Computed values

Crystal  Space group  Functional  Result
AlPd$_5$Te  P4/mmm  DFT (r2SCAN)  interband contribution to ε$_2$ at 0.5 eV 61; interband contribution to ε$_2$ at 0.75 eV 41; interband contribution to ε$_2$ at 1 eV 44; interband contribution to ε$_2$ at 1.25 eV 42; interband contribution to ε$_2$ at 1.5 eV 48; interband contribution to ε$_2$ at 2 eV 23
Au$_6$Pd$_2$Sc  C2/m  DFT (r2SCAN)  interband contribution to ε$_2$ at 0.5 eV 60; interband contribution to ε$_2$ at 0.75 eV 43; interband contribution to ε$_2$ at 1 eV 33; interband contribution to ε$_2$ at 1.25 eV 27; interband contribution to ε$_2$ at 1.5 eV 21; interband contribution to ε$_2$ at 2 eV 18
Ga$_6$Sm  P4/nbm  DFT (r2SCAN)  interband contribution to ε$_2$ at 0.5 eV 25; interband contribution to ε$_2$ at 0.75 eV 32; interband contribution to ε$_2$ at 1 eV 42; interband contribution to ε$_2$ at 1.25 eV 49; interband contribution to ε$_2$ at 1.5 eV 43; interband contribution to ε$_2$ at 2 eV 35
L12 GaPt$_3$  Pm-3m  DFT (r2SCAN)  interband contribution to ε$_2$ at 0.5 eV 9.8; interband contribution to ε$_2$ at 0.75 eV 18; interband contribution to ε$_2$ at 1 eV 26; interband contribution to ε$_2$ at 1.25 eV 28; interband contribution to ε$_2$ at 1.5 eV 28; interband contribution to ε$_2$ at 2 eV 46
AgAsO$_5$Pd  C2/c  DFT (r2SCAN)  interband contribution to ε$_2$ at 0.5 eV 21; interband contribution to ε$_2$ at 0.75 eV 17; interband contribution to ε$_2$ at 1 eV 8.3; interband contribution to ε$_2$ at 1.25 eV 2.9; interband contribution to ε$_2$ at 1.5 eV 8.2; interband contribution to ε$_2$ at 2 eV 6.1
In$_2$Ni$_2$Sc  P4/nmm  DFT (r2SCAN)  interband contribution to ε$_2$ at 0.5 eV 85; interband contribution to ε$_2$ at 0.75 eV 49; interband contribution to ε$_2$ at 1 eV 45; interband contribution to ε$_2$ at 1.25 eV 29; interband contribution to ε$_2$ at 1.5 eV 19; interband contribution to ε$_2$ at 2 eV 19
BiSrY  I4/mmm  r2SCAN+rVV10  interband contribution to ε$_2$ at 0.5 eV 9.7; interband contribution to ε$_2$ at 0.75 eV 7.9; interband contribution to ε$_2$ at 1 eV 7.6; interband contribution to ε$_2$ at 1.25 eV 7.2; interband contribution to ε$_2$ at 1.5 eV 5.4; interband contribution to ε$_2$ at 2 eV 4.3
Y4ScPd5  P4/mmm  DFT (r2SCAN)  interband contribution to ε$_2$ at 3 eV 4.8; interband contribution to ε$_2$ at 5 eV 9.7